Ta2WMo2S10 [Cm] | rVV10 | theoretical band gap: 0.00 eV
potassium molybdenum oxide KMoO2 [#166] | r²SCAN+U | theoretical band gap: 3.45 eV